DFT results

Ba6Mg2MnSnMo2O18 (Immm); r²SCAN; magnetic moment: 0.00 μB/formula unit
dry ice (carbon dioxide); r2SCAN+rVV10; net moment per formula unit: 0.00 μB
Fe-In-Sn compound Fe3InSn2 (Cmmm); r²SCAN (remark: not the ground state); magnetic moment: 6.64 μB per formula unit
bismuth gallium oxide BiGaO3 (R3c); r²SCAN; magnetic moment per formula unit: 0.00 μB
titanium niobium sulfide Ti4NbS5 (P-6m2); r²SCAN; total spin moment: 0.00 μB/formula unit
Th-Bi compound ThBi (Pm-3m); LDA; magnetic moment per formula unit: 0.00 μB
manganese iron copper antimonide Mn2FeCuSb2 (R3m); SCAN (remark: another spin order may be lower); net magnetic moment: 9.59 μB per formula unit
Lu-Ni-In compound Lu6NiIn2 (Immm); r²SCAN; magnetic moment per formula unit: 0.00 μB
diiron phosphide (Fe2P) (I4/mcm); r2SCAN+rVV10 (remark: another spin order may be lower); total magnetic moment per formula unit: 3.20 μB
scandium telluride Sc3Te4 (I4/mmm); r²SCAN; net magnetic moment: 0.00 μB/formula unit
Lu2Ni3 (Cmce); r²SCAN; net moment per formula unit: 0.00 μB
TiCsOSe (Pmm2); GGA-PBE (remark: another spin order may be lower); total spin moment: 1.00 μB per formula unit
NiSr2AsO6 (Fm-3m); r2SCAN+U; net magnetic moment: 3.0 μB/formula unit
calcium iridium germanide Ca2Ir2Ge (Immm); r²SCAN; magnetic moment: 0.00 μB/formula unit
gallium tin sulfide Ga4SnS7 (Pc); r²SCAN; total spin moment: 0.00 μB/formula unit
RbBaZnIO6 (F-43m); r²SCAN; magnetic moment per formula unit: 0.00 μB
TiO(SO4) (C2/c); r²SCAN; magnetic moment: 0.00 μB/formula unit
CrVAs2Cl2 (P-6m2); LDA (remark: doubtful); net magnetic moment: 0.41 μB per formula unit
Tc3CrCu3YO12 (R-3); r2SCAN+U; magnetic moment per formula unit: 3.0 μB
lithium ruthenium palladium oxide Li3Ru3PdO8 (R-3m); GGA-PBEsol (remark: another spin order may be lower); net moment: 3.0 μB/formula unit
Y-Co-Pd compound Y3Co2Pd (P4/mmm); GGA-PBEsol; magnetic moment: 0.94 μB per formula unit
rubidium strontium plutonium oxide Rb2SrPuO4 (P2/m); r2SCAN+U; total magnetic moment per formula unit: 0.00 μB
9R-barium ruthenate; PBE+D3; net magnetic moment: 0.03 μB per formula unit
barium silver oxide Ba2AgO3 (Immm); HSE06; total magnetization per formula unit: 0.00 μ_B
Sc2Mg3Si3O12 (Pnma); r²SCAN; total spin moment per formula unit: 0.00 μB
Cu7PbCa7SrF32 (P2); r2SCAN+U (remark: the magnetic order is undecided); magnetic moment: 1.00 μB/formula unit
CdTi2C MAX phase; r2SCAN+rVV10; net magnetic moment: 0.00 μB per formula unit
Ni-Au compound Ni3Au (P63/mmc); LDA (VWN) (remark: another spin order may be lower); total magnetic moment: 1.52 μB/formula unit
praseodymium gold oxide Pr2AuO4 (I4/mmm); SCAN (remark: another spin order may be lower); net moment: 3.88 μB/formula unit
Hf-Cu-Ga compound HfCuGa (P63/mmc); r2SCAN+rVV10; magnetic moment: 0.00 μB/formula unit
Ti-Ir-Pt compound Ti2IrPt (Cmmm); r²SCAN; magnetic moment: 0.00 μB per formula unit
Dy-Cd compound Dy2Cd7 (P-3m1); r²SCAN (remark: 4f moments left out); net moment per formula unit: 0.00 μB